DFT results

r2SCAN gives Nb7Ru (I4/mmm) a high-energy cut-off of the phonon spectrum of 30 meV.
r2SCAN gives ordered Hf0.2Zr0.8C (I4/mmm) a high-energy cut-off of the phonon spectrum of 84 meV.
PBEsol with spin–orbit coupling predicts that fluorite-type PtSn2 (Fm-3m) has a high-energy cut-off of the phonon spectrum of 22 meV.
r2SCAN gives the Zr-Ga compound Zr2Ga (I4/mcm) a high-energy cut-off of the phonon spectrum of 28 meV.